Simulation summary

[MACE-MPA-0 (machine-learned potential)] NbWTiVO₈ (space group Cm): volume of the unit cell (Z = 2) = 326.0 Å³
[r2SCAN meta-GGA] V₈Al₃B₆ (space group Cmmm): volume of the unit cell (Z = 2) = 364.5 Å³
[HSE06 hybrid DFT] La₂₄Al₇VO₄₈ (space group Cm): volume of the unit cell (160 atoms) = 2485 Å³
[r2SCAN meta-GGA] Cu₂IrS₄ (space group Imma): volume of the unit cell = 472.1 Å³, number of formula units Z = 4